Simulation summary

Crystal  Space group  Functional  Sr–neighbour distance averaged over the 6 closest atoms [Å]
monoclinic S1 Se1 Sr3 Te1  P2/m, no. 10  DFT (r2SCAN)  3.178